| Formula | Space group | System | Method | Remark | Result |
|---|---|---|---|---|---|
| ordered Hg0.5Zn0.5S0.25Te0.75 | R3m, rhombohedral | - | rSCAN | - | calculated Eg 0.0 eV |
| B2Fe2Y | I4/mmm, tetragonal | double counting: fixed, bands: r2scan, kelvin: 600 | r2SCAN+DMFT at 600 K with a fixed double counting, paramagnetic | - | DMFT bandgap Eg in the PM phase 0.0 eV; maximum persistent local moment μ_loc (one Cartesian component, paramagnetic DMFT) 0.64 μ_B; maximum instantaneous local moment along a single axis (DMFT) 1.83 μ_B |
| CrLi2O8V3 | C2/c, monoclinic | - | r2SCAN+U | - | enthalpy of formation -2.5 eV atom⁻¹ |
| HP-Bi2O3 | - | - | r²SCAN | signs depend on the cell's orientation | electronic contribution to the Pockels coefficient r33 1.98 pm/V; electronic contribution to the Pockels coefficient r51 -0.32 pm/V; electronic contribution to the Pockels coefficient r13 -0.33 pm/V; electronic contribution to the Pockels coefficient r11 -0.52 pm/V |
| S3Sn2Tl2 | C2/c, monoclinic | (110) surface, Tl-terminated, with S beneath | r2SCAN+rVV10 | - | surface energy 0.3 J/m^2 |
| Ba3P4 | Fdd2 | electrons | r2SCAN + SOC | The undoped crystal's own electrons and holes change the coefficient by 10 μV/K or more up to 10¹⁸ per cm³ at 600 K and up to 10¹⁹ at 900 K, and the second set's often at heavier doping and lower temperature too. Those values hang on the gap, and on giving electrons and holes the same relaxation time. r2SCAN usually makes a gap too narrow. HSE06 gives these bands a gap of 1.09 eV | Seebeck coefficient at 600 K and a carrier concentration of 1e+18 cm⁻³ -588 μV K⁻¹; Seebeck coefficient at 600 K and a carrier concentration of 1e+19 cm⁻³ -406 μV K⁻¹; Seebeck coefficient at 600 K and a carrier concentration of 1e+20 cm⁻³ -224 μV K⁻¹; Seebeck coefficient at 600 K and a carrier concentration of 1e+21 cm⁻³ -81 μV K⁻¹ |
| Ga2SrTe4 | I422, tetragonal | - | r2SCAN and r2SCAN+rVV10 | - | largest component of the Pockels tensor 0.50 pm/V; max. electro-optic FOM (n³r) 13.2 pm/V; largest electro-optic n³r normalised to the permittivity along the field 1.17 pm/V |
| MoMnFe2 | F-43m | - | r²SCAN | - | absorption cross section per unit volume of a small sphere in water from 400 to 700 nm 8.8 μm²/μm³; absorption cross section per unit volume of a small sphere in water from 700 to 1350 nm 3.5 μm²/μm³ |
| L1₁-ordered CuPt | - | - | r²SCAN | - | minimum Pt–Cu interatomic distance 2.64 Å |
| La0.75In1.25O3 | Ia-3, cubic | random mixed crystal | r²SCAN | - | enthalpy of formation -2.5 eV atom⁻¹ |
| AgAlGeS4 | I-4 | holes | HSE06 + SOC | - | Seebeck coefficient at 900 K and a carrier concentration of 1e+18 cm⁻³ 798 μV K⁻¹; Seebeck coefficient at 900 K and a carrier concentration of 1e+19 cm⁻³ 599 μV K⁻¹; Seebeck coefficient at 900 K and a carrier concentration of 1e+20 cm⁻³ 401 μV K⁻¹; Seebeck coefficient at 900 K and a carrier concentration of 1e+21 cm⁻³ 204 μV K⁻¹ |
| Be4FeSi | F-43m, cubic | - | BEEF-vdW | - | elastic constant C44 136.1 GPa; Poisson's ratio from the Hill-averaged bulk and shear moduli 0.164; polycrystalline longitudinal sound velocity 9.746 km/s; polycrystalline transverse sound velocity 6.178 km/s; Debye temperature derived from elastic moduli 996.9 K |
| Sc3PtGaAl2Ge2 | Amm2 | - | r²SCAN | - | average Sc Bader charge 1.51 e; average Pt Bader charge -3.35 e; average Ga Bader charge -0.10 e; average Al Bader charge 1.63 e; average Ge Bader charge -2.17 e |
| Zr8Pd3Zn | P4/mmm | (101) surface, ending in half a plane of Zn over Zr | r²SCAN | - | half the trace of the surface stress tensor (tensile positive) 2.1 N/m |
| Ga4La2Y3 | P2_1/c, monoclinic | - | r²SCAN | metallic, and in good metals electrons carry most of the heat | ratio of bulk to shear moduli (K/G) 1.73; longitudinal wave speed cL 4.32 km/s; transverse elastic wave velocity vt 2.47 km/s; average sound velocity 2.74 km/s; θ_Debye 273 K; minimum phonon thermal conductivity 0.58 W/(m K) |
| Cu2Ga2ScY | P-3m1, trigonal | - | r²SCAN | - | absorption cross section per unit volume of a small sphere in water from 400 to 700 nm 23 μm²/μm³; absorption cross section per unit volume of a small sphere in water from 700 to 1350 nm 6.0 μm²/μm³ |